{"formula": "Na2SrCdF6", "sg": "P21/c", "xc": "r2SCAN", "cell volume (Z = 2) [Å³]": 301.6}